DFT results

Pb3Zn2SeTe4 (R3m)
functional: PET-OMAD-S (machine-learned potential)
volume of the conventional unit cell (hexagonal axes, 30 atoms): 1062 Å³
volume per atom: 35.40 Å³

Ca<sub>2</sub>LaBiO<sub>6</sub> (No. 148)
functional: MACE-MPA-0 (machine-learned potential)
conventional cell volume (hexagonal axes, Z = 3): 474.4 Å³
volume per atom: 15.81 Å³

Nb<sub>4</sub>ZnC<sub>2</sub>As (No. 187)
functional: MACE-MPA-0 (machine-learned potential)
volume of the conventional unit cell (8 atoms): 118.0 Å³

BaPt<sub>2</sub>Bi<sub>2</sub> (No. 11)
functional: r²SCAN
unit cell volume: 264.4 Å³
number of atoms in the cell: 10

ZnCrVO<sub>4</sub> (No. 74)
functional: r²SCAN
conventional cell volume (28 atoms): 289.8 Å³

Al4SiC4 (P63mc)
functional: r2SCAN-L
unit cell volume (18 atoms): 200.6 Å³

Pb<sub>6</sub>ZnTe<sub>7</sub> (No. 139)
functional: MACE-MPA-0 (machine-learned potential)
unit cell volume: 960.1 Å³
number of atoms in the cell: 28

Sc<sub>3</sub>AlN<sub>4</sub> (No. 139)
functional: PET-MAD-S 1.6 (machine-learned potential)
unit cell volume: 169.9 Å³
number of formula units Z: 2

ZrBr<sub>4</sub> (No. 65)
functional: r2SCAN+rVV10
cell volume (10 atoms): 314.2 Å³

CsSbTeO<sub>6</sub> (No. 74)
functional: r²SCAN
unit cell volume: 535.0 Å³
number of atoms in the cell: 36

Ca<sub>3</sub>Co<sub>4</sub>Ge<sub>4</sub> (No. 217)
functional: r²SCAN
unit-cell volume (Z = 2): 384.8 Å³

infinite-layer SrCuO<sub>2</sub>
functional: MS-PBEl
unit cell volume (Z = 1): 54.55 Å³

Rb<sub>2</sub>Gd<sub>4</sub>Cu<sub>4</sub>S<sub>9</sub> (No. 12)
functional: r²SCAN
cell volume: 842.1 Å³
number of formula units Z: 2

ilmenite-type NaNbO<sub>3</sub> (No. 148)
functional: PET-OMat-S (machine-learned potential)
unit cell volume (hexagonal axes, Z = 6): 405.7 Å³
volume per atom: 13.52 Å³

Hg<sub>3</sub>Zn<sub>3</sub>S<sub>4</sub>Te<sub>2</sub> (No. 8)
functional: Stillinger-Weber (force field)
unit cell volume (24 atoms): 604.5 Å³

YPdGa<sub>2</sub> (No. 63)
functional: r²SCAN
cell volume: 293.2 Å³
number of formula units Z: 4
volume per atom: 18.32 Å³